Compound; Symmetry; Method; Magnetic moment per atom [Bohr magnetons per atom]
Tl2RbF8; C2/m; r2SCAN; 0.09